BaGa2S2Se2 (Cccm) by DFT (r2SCAN) => cell volume 778.6 Å³, number of formula units Z 4, volume per atom 27.81 Å³
Ni3Si5P (P3m1) by SevenNet-0 (machine-learned potential) => cell volume (9 atoms) 120.4 Å³, volume per atom 13.38 Å³
LiSi2B (C2221) by DFT (PBE) => cell volume 211.0 Å³, number of formula units Z 4
TiRh2Al5 (P2/m) by hybrid DFT (HSE06) => cell volume 116.8 Å³, number of atoms in the cell 8